Q: What does r²SCAN-L give for tetragonal Ni<sub>3</sub>Co (space group #139)?
A: The net magnetic moment is 3.62 μB per formula unit.

Task: estimate the r²SCAN+rVV10 result for orthorhombic ZnLaCsTe<sub>3</sub> (space group #63).
Answer: net magnetic moment 0.00 μB per formula unit